First-principles data

SevenNet-0 (machine-learned potential) predicts that rhombohedral PdZn (R-3m) has a conventional cell volume (hexagonal axes, Z = 3) of 90.61 Å³.